compound	symmetry	case	method	result
MgZnHfTiN4	P2/m, no. 10	(001) in-plane biaxial strain of -1.2%	DFT (PBEsol)	calculated smallest valence-to-conduction band gap at the same k-point 0.804 eV
CsCl-type ZrRu	-	-	DFT (r2SCAN)	net magnetization 0.00 Bohr magnetons per atom